Computed values

SrBiO2Br [Cmcm, No. 63], O_{Br} defect / DFT-HSE06 / donor level (+1/0) above Ev 1.34 eV / donor level (+1/0) below Ec 2.91 eV / acceptor level (0/−1) above Ev 1.67 eV / acceptor level (0/−1) below Ec 2.58 eV
La2AuGa [P21/m, No. 11] / DFT-r2SCAN / unscreened free-carrier plasma energy ħω_p 2.45 eV / minimum unscreened plasma energy over polarizations 2.21 eV / lowest plasmon excitation energy 12.14 eV / plasmonic quality factor −ε1/ε2 at 633 nm 0.19 / solar energy absorption of an opaque layer 42 % / daylight transmittance of a 10 nm film 30 %
Cu2CdSiTe3Se [Cm] / MACE-MPA-0 (machine-learned potential) / shear modulus (VRH average) 19.01 GPa / E_Hill 50.29 GPa / νH 0.323 / polycrystalline longitudinal sound velocity 3.635 km/s / transverse wave speed cT in a polycrystalline solid 1.860 km/s / Debye temperature ΘD from the average sound velocity 205.4 K
Sc4HfN4 [I4/m] / DFT-r2SCAN / imaginary part of the interband dielectric function at 3 eV 4.1 / imaginary part of the interband dielectric function at 5 eV 5.3